Formula; Space group; System; Functional; Electronic specific heat coefficient C_el/T [mJ/(mol K²)]
FePb2C6As6; P-31m, No. 162; -; PBEsol+DMFT; 25.23
ScTa4Fe5(110) surface; P4/mmm, No. 123; film thickness 4.3 Å; PBEsol+DMFT; 36.20
Y5CoPd4; P4/mmm; on the lattice of Y5CoAg4; PBEsol+DMFT; 28.05
Co2ZnGe; P4/mmm, No. 123; -; PBEsol+DMFT; 7.884
Sc6IrCo5; Cmmm, No. 65; +1.5% uniaxial strain parallel to [001]; PBEsol+DMFT; 19.27
FeIn; P4/mmm; -; PBEsol+DMFT; 39.42
OsCoSn4; I422; -; PBEsol+DMFT; 9.294
SrRhGa; P4/nmm, No. 129; -; PBEsol+DMFT; 2.013
Ti4CoZn3; P4/mmm; (110) surface, 6.4 Å film; PBEsol+DMFT; 46.808
Nb2WReS8; Pmm2; -; PBEsol+DMFT; 17.23
molybdenum mononitride (MoN); Pnma, No. 62; -2.4% uniaxial strain parallel to [001]; PBEsol+DMFT; 2.062
MoSi2-type Zr2Pd; I4/mmm; +4.5% shear strain between [110] and [001]; PBEsol+DMFT; 5.451
LaTi2MgC; P4/mmm, No. 123; -; PBEsol+DMFT; 19.785
titanium monosilicide (TiSi); P2_13, No. 198; with the lattice vectors of MnSi; PBEsol+DMFT; 4.490
V2SiGeO4; R-3m; 1 + 1 superlattice; PBEsol+DMFT; 34.408
TiMo5Ge2; P-4m2; -; PBEsol+DMFT; 10.016